First-principles data

compound; symmetry; system; theory; result
Co2RhS4; C2/m; -; r2SCAN meta-GGA; formation energy per atom -0.48 eV per atom
Li2GeO3; Cmc21, #36; F(O), site 8b at 0.15 0.18 0.4; r2SCAN with HSE06 band edges; "ZPL (h⁺ capture at q = -1) 3.88 eV; lattice reorganization energy λ (h⁺ capture, initial q = -1) 1.48 eV; mean phonon energy ħω for hole capture at q = -1 56 meV; lower bound on the Huang–Rhys factor S for hole capture in charge state -1 26.5; crossing-point barrier for nonradiative multiphonon hole capture by the center in charge state -1 0.97 eV; peak photon energy emitted if hole capture by the -1 charge state is radiative 2.40 eV"
MgIr4Zn2Ga; P4/mmm; -; r2SCAN meta-GGA; bulk modulus B 214 GPa
Zn6Hg2S6TeSe; Imm2, #44; -; DFT (PBEsol); volume per atom 22.1 Å³/atom